DFT results

Crystal  Space group  Theory  Remark  Result  lab value
P4O7S  P-1  r2SCAN+rVV10  -  formation energy relative to the convex hull 80 meV atom⁻¹; cohesive energy of the solid 4.82 eV/atom; density 2.46 g/cc  -
CrO₈STi  P1, no. 1  DFT-r2SCAN  -  formation energy relative to the convex hull 26 meV atom⁻¹; cohesive energy of the solid 5.07 eV/atom; density 2.66 g/cc  -
Li3Pa2PuTe6  C2/m  r2SCAN+rVV10  -  formation energy relative to the convex hull 31 meV atom⁻¹; cohesive energy of the solid 4.24 eV/atom; density 7.17 g/cc  -
CaTaBO5  C2/c  DFT-r2SCAN  -  formation energy relative to the convex hull 89 meV atom⁻¹; cohesive energy of the solid 6.85 eV/atom; density 5.86 g/cc; heat of formation with spin-orbit effects included -3.044 eV/atom  -
BrCl₄GaMn  C2/m, no. 12  r2SCAN+U+rVV10  -  formation energy relative to the convex hull 54 meV atom⁻¹; density 2.90 g/cc  -
Tl3InAt4  I4/mmm  r2SCAN+rVV10  -  formation energy relative to the convex hull 25 meV atom⁻¹; density 7.47 g/cc; heat of formation with spin-orbit effects included -0.380 eV/atom  -
C₂₀H₁₄ClNO₄  P1̄, no. 2  r2SCAN+rVV10  -  formation energy relative to the convex hull 255 meV atom⁻¹; cohesive energy of the solid 5.30 eV/atom; density 1.55 g/cc  -
C₄H₄N₆O₅  P2₁/c, no. 14  r2SCAN+rVV10  -  formation energy relative to the convex hull 535 meV atom⁻¹; cohesive energy of the solid 4.56 eV/atom; density 2.03 g/cc  -
LaPmO2Br2  P4mm  r2SCAN+rVV10  4f levels left out  formation energy relative to the convex hull 5 meV atom⁻¹; density 6.38 g/cc  -
Ba₃O₆RhSr  R3̄c, no. 167  DFT-r2SCAN  -  formation energy relative to the convex hull 0.0 meV atom⁻¹; cohesive energy of the solid 5.22 eV/atom; density 6.31 g/cc  -
BiCl₃Hg  P1̄, no. 2  r2SCAN+rVV10  -  formation energy relative to the convex hull 46 meV atom⁻¹; cohesive energy of the solid 2.38 eV/atom; density 6.40 g/cc; heat of formation with spin-orbit effects included -0.866 eV/atom  -
CuGa₂ISe₃  Cm, no. 8  r2SCAN+rVV10  -  formation energy relative to the convex hull 21 meV atom⁻¹; cohesive energy of the solid 3.40 eV/atom; density 5.39 g/cc; heat of formation with spin-orbit effects included -0.571 eV/atom  -
vanadium oxydifluoride  P1, no. 1  r2SCAN+U  -  formation energy relative to the convex hull 21 meV atom⁻¹; density 3.49 g/cc  VOF2 (phase not stated): density = 3.396 g/cm³ (293 K, pycnometry)
open-framework silicon (Si24)  -  DFT-r2SCAN  -  formation energy relative to the convex hull 110 meV atom⁻¹; cohesive energy of the solid 4.56 eV/atom; density 2.15 g/cc  density = 2.163 g/cm³ (Si24); Si (Fd-3m): cohesive energy = 446 kJ/mol (enthalpy of atomisation at 298 K)
K₄PoSe  P4/mmm, no. 123  r2SCAN+rVV10  -  formation energy relative to the convex hull 17 meV atom⁻¹; cohesive energy of the solid 2.64 eV/atom; density 2.93 g/cc; heat of formation with spin-orbit effects included -1.129 eV/atom  -
chekhovichite (Bi₂O₁₁Te₄)  -  DFT-r2SCAN  -  formation energy relative to the convex hull 0.0 meV atom⁻¹; cohesive energy of the solid 3.81 eV/atom; density 6.90 g/cc; heat of formation with spin-orbit effects included -1.099 eV/atom  Bi2O11Te4 (chekhovichite, P21): density = 6.88 g/cm³ (measured specific gravity)
CdCl₅FeTl  C2/c, no. 15  r2SCAN+U+rVV10  -  formation energy relative to the convex hull 59 meV atom⁻¹; density 4.22 g/cc; heat of formation with spin-orbit effects included -1.193 eV/atom  -
NaO₆Sr₃Ta  R3̄c, no. 167  DFT-r2SCAN  -  formation energy relative to the convex hull 0.0 meV atom⁻¹; cohesive energy of the solid 5.91 eV/atom; density 5.83 g/cc; heat of formation with spin-orbit effects included -3.047 eV/atom  -
Br₆Cs₂CuLa  P3̄m1, no. 164  r2SCAN+rVV10  -  formation energy relative to the convex hull 56 meV atom⁻¹; cohesive energy of the solid 3.67 eV/atom; density 4.58 g/cc  -
B₃Be₄O₉Rb  Pnma, no. 62  DFT-r2SCAN  -  formation energy relative to the convex hull 0.0 meV atom⁻¹; cohesive energy of the solid 6.31 eV/atom; density 2.79 g/cc  -
F₄K₂Pb  Pbam, no. 55  DFT-r2SCAN  -  formation energy relative to the convex hull 14 meV atom⁻¹; cohesive energy of the solid 3.91 eV/atom; density 4.46 g/cc; heat of formation with spin-orbit effects included -2.709 eV/atom  -
EuI₆Na₃  C2, no. 5  r2SCAN+rVV10  -  formation energy relative to the convex hull 45 meV atom⁻¹; cohesive energy of the solid 2.87 eV/atom; density 4.30 g/cc; heat of formation with spin-orbit effects included -1.417 eV/atom  -
BrCl₅K₂Tc  I4mm, no. 107  r2SCAN+rVV10  -  formation energy relative to the convex hull 5 meV atom⁻¹; cohesive energy of the solid 3.47 eV/atom; density 3.03 g/cc  -
Cl₂O₂Pb₂Sr  C2/m, no. 12  r2SCAN+rVV10  -  formation energy relative to the convex hull 37 meV atom⁻¹; cohesive energy of the solid 4.30 eV/atom; density 6.02 g/cc; heat of formation with spin-orbit effects included -1.879 eV/atom  -